Mg2Hf2ZrH10 (R-3m)
functional: DFT-r2SCAN
volume of the unit cell (hexagonal axes): 393.3 Å³
number of atoms in the cell: 45
volume per atom: 8.740 Å³

CaAu (Cmcm)
functional: r2SCAN+SOC
unit cell volume (Z = 4): 200.4 Å³
volume per atom: 25.05 Å³

Mg3BeN2O (P4/mmm)
functional: DFT-PBEsol
cell volume V: 71.70 Å³
number of atoms in the cell: 7

VBe15Si16As32 (I-4)
functional: r2SCANh
volume of the conventional unit cell: 2446 Å³
number of formula units Z: 2